DFT results

Compound; Space group; Method; Width of the photon-energy range with hyperbolic dispersion [eV]; Mean ε2 over 800–2500 nm (interband only, no Drude term)
Ba2AgAu3; Fmmm; DFT-r2SCAN; 0.00; 15
Y4Ni3Pd; Pm; DFT-r2SCAN; 0.00; 38
CoPd2Al3; P4/mmm; DFT-r2SCAN; 0.00; 27
YPbSn; Cmcm; DFT-r2SCAN; 0.00; 39
Zr3Rh2Cu; P4/mmm; DFT-r2SCAN; 0.00; 49
La5YAg6; Cmmm; DFT-r2SCAN; 0.00; 26
ScMg8Pd6; R-3; DFT-r2SCAN; 0.00; 39
MgAu6Zn12; R-3; DFT-r2SCAN; 0.00; 51
Sc2CuGa9; P4/mmm; DFT-r2SCAN; 0.00; 69
LaYAgAu; Amm2; DFT-r2SCAN; 0.00; 42
TiAgAl; Imma; DFT-r2SCAN; 0.00; 36
ZrNb3; Immm; DFT-r2SCAN; 0.00; 46
ZrTiN; Pmmn; DFT-r2SCAN; 0.00; 25
Y4ScS4; I4/m; DFT-r2SCAN; 0.00; 31
Rh18Zn11B8; P4/mbm; DFT-r2SCAN; 0.00; 34
Mo2Fe3Ni; P63/mmc; DFT-r2SCAN; 0.00; 68
Ta2Nb5Sn; I4/mmm; DFT-r2SCAN; 0.00; 52
Sc6Rh5Ir; Cmmm; DFT-r2SCAN; 0.00; 47
Pt2Te; P6_3/mmc; DFT-r2SCAN; 0.00; 37
Ta4AuC2S; P-6m2; DFT-r2SCAN; 0.00; 51
CaMgPtGa2; Imm2; DFT-r2SCAN; 0.00; 27
Pd2AgSb2; C2/m; DFT-r2SCAN; 0.00; 45
SmRh3; P63/mmc; DFT-r2SCAN; 0.00; 56
Ag3ZnIn2; C2/c; DFT-r2SCAN; 0.00; 56
Sr2Pd3Ga4Si; P-4m2; DFT-r2SCAN; 0.00; 41
Ti5Nb2Rh; Fmm2; DFT-r2SCAN; 0.00; 55
Ca2Cu3; Cmce; DFT-r2SCAN; 0.00; 35
TiZn13; C2/m; DFT-r2SCAN; 0.00; 66
Zr2Cu7; C2/m; DFT-r2SCAN; 0.00; 48
BaAg3Au; I4mm; DFT-r2SCAN; 0.00; 34
CsRbPo4; P4/mmm; r2SCAN+rVV10; 3.61; 0.39
CaPd2GaSi; P4/nmm; DFT-r2SCAN; 0.00; 36